{"compound": "Hg5O4Br2", "space_group": "Ibam", "method": "r2SCAN meta-GGA", "bulk over shear modulus": 3.72, "longitudinal sound speed [km/s]": 2.79, "transverse sound speed [km/s]": 1.24, "mean sound speed [km/s]": 1.40, "Debye temperature [K]": 153, "minimum lattice thermal conductivity [W/(m K)]": 0.40}
{"compound": "Ca2FeAlO5", "space_group": "Pnma", "method": "HSE06 hybrid DFT", "computed least direct gap [eV]": 3.72}
{"compound": "Ca2PbTiO6", "space_group": "R3", "method": "r2SCAN meta-GGA", "density [g/cm³]": 5.41, "energy above competing phases [meV/atom]": 54, "cohesive energy [eV/atom]": 5.52}
{"compound": "LiTi2Fe2Rh4Sn3", "space_group": "I4/mmm", "method": "r2SCAN meta-GGA", "remark": "the magnetic order is undecided", "largest atomic moment [μB]": 2.11, "magnetisation [T]": 0.00, "size of the spin polarisation at Fermi level [%]": 0.00, "lead of parallel spins over the best other order [meV per magnetic atom]": -1}
{"compound": "Zr5AgSn3", "space_group": "P6_3/mcm", "system": "(10-11) face, Ag termination above Zr", "method": "r2SCAN meta-GGA", "work function [eV]": 3.8}
{"compound": "Hf2S", "space_group": "P63/mmc", "method": "r2SCAN meta-GGA", "compliances at 0 K (S11 + S12) [1/TPa]": 4.06, "compliances at 0 K (S13) [1/TPa]": -1.28, "compliances at 0 K (S33) [1/TPa]": 4.33}
{"compound": "ordered ZnSe0.5S0.5", "space_group": "P4/mmm", "system": "(1+1) SL", "method": "r²SCAN+D3(BJ)", "volume [Å³ per atom]": 17}
{"compound": "Ca2CrTaO6", "space_group": "P2_1/m", "method": "r2SCAN meta-GGA", "Neel temperature [K]": 52, "mean field temperature [K]": 136, "Curie Weiss temperature [K]": -143, "magnon bandwidth [meV]": 25, "fastest magnon speed [km/s]": 14, "slowest magnon speed [km/s]": 2.9}
{"compound": "rankinite (tricalcium disilicate)", "system": "at T = 600 K", "method": "r2SCAN meta-GGA", "frequency below which heat is carried in 100 nm grains (50%) [cm-1]": 71, "frequency below which heat is carried in 100 nm grains (90%) [cm-1]": 470}
{"compound": "VFeSb", "space_group": "F-43m", "system": "biaxial ε∥ = -0.8%, (001) plane", "method": "DFT (PBEsol)", "volume [Å³ per atom]": 15}
{"compound": "chromium monogermanide", "space_group": "Amm2", "method": "r2SCAN meta-GGA", "largest spin moment within a sphere [μB]": 2.46}
{"compound": "ZnAl2Se3Te", "space_group": "P1", "system": "Ag atom occupying a Zn lattice site, 1-in-5 replacement", "method": "r²SCAN+D3(BJ)", "remark": "doubtful: it includes the strain energy of another functional's geometry", "substitution energy [eV]": 1.9}
{"compound": "MoAl2", "space_group": "Cmcm", "method": "DFT (PBEsol)", "computed band gap [eV]": 0.0, "experiment": "MoAl2 (phase not stated): band gap 0 eV (metallic, no gap)"}
{"compound": "W3Mo3B4", "space_group": "Amm2", "method": "r2SCAN meta-GGA", "resistivity times mean free path along worst axis [×10⁻¹⁶ Ω m²]": 9.81}
{"compound": "GaCr3TiSe8", "space_group": "R3m", "system": "at T = 300 K", "method": "r2SCAN meta-GGA", "lattice thermal conductivity within one 100 nm grain (a) [W/(m K)]": 3.8, "lattice thermal conductivity within one 100 nm grain (b) [W/(m K)]": 3.8, "lattice thermal conductivity within one 100 nm grain (c) [W/(m K)]": 3.4}
{"compound": "Au2SeBr3", "space_group": "P-1", "method": "HSE06 hybrid DFT", "computed least direct gap [eV]": 0.87, "computed band gap with spin-orbit coupling [eV]": 0.76, "computed least direct gap with spin-orbit coupling [eV]": 0.85}
{"compound": "SrGe6N8", "space_group": "Imm2", "method": "HSE06 hybrid DFT", "computed band gap [eV]": 4.2}
{"compound": "beta-gallia", "space_group": "C2/m", "method": "r²SCAN, harmonic", "top of the phonon spectrum by r2SCAN [cm⁻¹]": 803, "lowest phonon among the waves that double the cell (negative if imaginary) by r2SCAN [cm⁻¹]": 69, "ratio of the lowest phonon gap's upper edge to its lower (1 if there is no gap) by r2SCAN": 1, "harmonic heat capacity per volume at 298 K by r2SCAN [MJ/(m³·K)]": 2.882}
{"compound": "La2AgCu3", "space_group": "Pmm2", "method": "PET-OMat-S (machine-learned potential)", "lowest optical phonon at the zone centre (negative if imaginary) [cm⁻¹]": 61.04}
{"compound": "NASICON-type TlTi2(PO4)3", "system": "at T = 300 K", "method": "r2SCAN meta-GGA", "median speed (heat carriers) [km/s]": 2.3}
{"compound": "Mn3O4F2", "space_group": "P-1", "method": "r²SCAN+U", "magnetisation [T]": 1.38, "spin polarisation at Fermi level [%]": 100}
{"compound": "Mg2Al3VS8", "space_group": "R-3m", "method": "r2SCAN meta-GGA", "energy of formation [eV per atom]": -1.4}
{"compound": "NbV2B", "space_group": "Cmcm", "method": "r2SCAN meta-GGA", "permittivity at 633 nm (ε1)": 4.4, "permittivity at 633 nm (ε2)": 26}
{"compound": "BaSb3", "space_group": "P2_1/c", "system": "at 8 GPa", "method": "r2SCAN meta-GGA", "density [g/cm³]": 7.238, "mean distance to the nearest neighbour [Å]": 3.056, "shortest distance from Ba to its first shell of neighbours [Å]": 3.375, "longest distance from Ba to its first shell of neighbours [Å]": 3.492, "change in volume [%]": -22.86}